First-principles data

Formula	Symmetry	Method	Calculated monolayer bandgap E_g [eV]	Calculated smallest direct gap of the isolated layer [eV]	Calculated monolayer bandgap with SOC [eV]
SnS2	P63mc	r2SCAN+rVV10	1.95	2.21	1.95